Calculated properties

formula & space group & case & functional & result \\
\hline
CaCo4Sn2Ge4 & I-42m & - & r2SCAN & CIELAB lightness 78; a* value -1; b* value 3; C* (CIELAB color) 3 \\
BaGeTeO6 & P-6c2 & - & r2SCAN & position of the strongest Raman peak 712 cm⁻¹; strongest Raman peak area as % of total spectral area 74; Raman scattering efficiency of the most intense mode 260 ×10⁻⁹ per cm per sr; Raman efficiency summed over all modes 360 ×10⁻⁹ per cm per sr; average electronic contribution to the dielectric constant 3.26 \\
KIF$_{2}$ & R$\bar{3}$m & - & r2SCAN & m$_{e}$* in the ab plane 1.2 m_e; electron m* (∥ c) 0.56 m_e \\
Ba$_{2}$GdUO$_{6}$ & C2/m & - & r2SCAN+U & saturation magnetization 0.56 T \\
Cs$_{2}$Be$_{3}$Se$_{4}$ & Ibam & - & HSE06 & calculated energy band gap 3.54 eV \\
KGeI$_{2}$Cl & P2$_{1}$/m & - & r2SCAN+rVV10 & formation enthalpy -1.05 eV per atom \\
hexagonal La2O3 & P-3m1 & +1.8% shear strain between [1-100] and [0001] & LDA & energy relative to the unstrained structure 1.118 meV atom⁻¹; shear stress τ 1.272 GPa \\
L12 TiPt3 & Pm-3m & (111) surface & RPBE & RPBE adsorption energy of O 0.17 eV; CO adsorption energy (RPBE) -1.14 eV; RPBE adsorption energy of O relative to that of CO 1.31 eV \\